At the HSE06 + spin-orbit coupling level, holes in the valence band of In2SSe2 (space group #12) shows a Seebeck coefficient at 300 K (doping 1e+18 per cm³) of 655 μV/K, a Seebeck coefficient at 300 K (doping 1e+19 per cm³) of 457 μV/K, a Seebeck coefficient at 300 K (doping 1e+20 per cm³) of 261 μV/K and a Seebeck coefficient at 300 K (doping 1e+21 per cm³) of 79 μV/K.
At the HSE06 + spin-orbit coupling level, conduction electrons in Ba2LaO6Ta (space group #14) shows a Seebeck coefficient at 300 K (doping 1e+18 per cm³) of -570 μV/K, a Seebeck coefficient at 300 K (doping 1e+19 per cm³) of -374 μV/K, a Seebeck coefficient at 300 K (doping 1e+20 per cm³) of -190 μV/K and a Seebeck coefficient at 300 K (doping 1e+21 per cm³) of -67 μV/K.